Calculated properties

Ga2AlN3 (Imm2) by the study of doping limits (r2SCAN, against HSE06's band edges) => CBM energy minus n-type Fermi-level pinning energy -0.99 eV, p-type pinning level E$_{pin}$ − E$_{VBM}$ 0.20 eV
cubic antiperovskite AsMg$_{3}$N by the study of doping limits (r2SCAN, against HSE06's band edges) => CBM energy minus n-type Fermi-level pinning energy 0.33 eV, p-type pinning level E$_{pin}$ − E$_{VBM}$ -0.13 eV, larger of the n-type and p-type doping limits 0.33 eV